{"compound": "CaPdZn", "space_group": "No. 62", "method": "r²SCAN", "volume of the unit cell [Å³]": 239.3, "number of formula units Z": 4, "volume per atom [Å³]": 19.94}
{"compound": "N₁₅Sr₈Ti₈", "space_group": "No. 115", "method": "r²SCAN", "volume of the unit cell (Z = 1) [Å³]": 465.3}